When Ho<sub>7</sub>FeI<sub>12</sub> (R-3) is calculated with r²SCAN+rVV10 shifted to the HSE06 gap, the ordinary refractive index at 589 nm is 2.76 and the refractive index n in the crystallographic c direction at λ = 589 nm is 2.72.